r²SCAN run on Zr5FePt2 [Pbam] finished: N(E_F) with SOC = 0.90 per eV per atom, E_coh with spin-orbit coupling = 5.94 eV per atom
r²SCAN run on SrCu2Sn [R-3m] finished: N(E_F) with SOC = 0.27 per eV per atom
r²SCAN run on La3RuAu2 [Cmmm] finished: N(E_F) with SOC = 0.64 per eV per atom
r²SCAN run on HfTiNi2 [P21/m] finished: N(E_F) with SOC = 0.61 per eV per atom, E_coh with spin-orbit coupling = 5.40 eV per atom
r²SCAN run on Ag4Au8Sb [Pmm2] finished: N(E_F) with SOC = 0.29 per eV per atom
r²SCAN run on BaScSn [P4/nmm] finished: N(E_F) with SOC = 0.21 per eV per atom
r2SCAN+rVV10 run on PtIrTe3 [R-3m] finished: N(E_F) with SOC = 0.47 per eV per atom
r²SCAN run on Ba7Ag4Au [Cm] finished: N(E_F) with SOC = 0.71 per eV per atom
r2SCAN+rVV10 run on Sn2BiSb2 [R-3m] finished: N(E_F) with SOC = 0.42 per eV per atom
r²SCAN run on TaNbMo2 [P4/mmm] finished: N(E_F) with SOC = 0.54 per eV per atom
r²SCAN run on LaRh4Bi [F-43m] finished: N(E_F) with SOC = 0.61 per eV per atom
r²SCAN run on Ce4PaO10 [I4/m] finished: N(E_F) with SOC = 0.82 per eV per atom
r²SCAN run on ScPd3Pt [C2/m] finished: N(E_F) with SOC = 0.54 per eV per atom
r2SCAN+rVV10 run on La5CuBi3 [P63/mcm] finished: N(E_F) with SOC = 0.80 per eV per atom
r²SCAN run on Hf3NbZn8 [P3m1] finished: N(E_F) with SOC = 0.47 per eV per atom, E_coh with spin-orbit coupling = 3.28 eV per atom
r²SCAN run on Ag2Au9Sb [P4/mmm] finished: N(E_F) with SOC = 0.29 per eV per atom